First-principles data

We ran r2SCAN+SOC on the (11-20) surface of Y2InP (R-3m) (5.8 Å film) and found that its density of states within about 0.2 eV of the Fermi level is 0.771 states/eV per atom. When the Li$_3$Al$_2$(10$\bar{1}$1) surface (R$\bar{3}$m) (terminated by Li over Al) is calculated with r²SCAN, the work function is 3.16 eV. When Pd$_8$Sn$_2$B (Immm) is calculated with r²SCAN, the permittivity at 633 nm (ε1) is -5.7 and the permittivity at 633 nm (ε2) is 15. When ZrNF (P2$_1$/c) is calculated with r2SCAN's bands fitted to HSE06's (with spin-orbit coupling), the band gap of the bands used, in HSE06 with spin-orbit coupling is 3.29 eV.